Simulation summary

NaBaIrH₆ [F4̄3m, no. 216]; DFT-r2SCAN; elastic constant C11: 64.1 GPa; elastic constant C12: 22.6 GPa; elastic constant C44: 12.7 GPa
Cu2P3O10 [P21/m]; DFT-r2SCAN; elastic constant C44: 27.1 GPa; elastic constant C55: 39.8 GPa; elastic constant C66: 57.8 GPa; elastic constant C15: 31.2 GPa; elastic constant C35: 23.7 GPa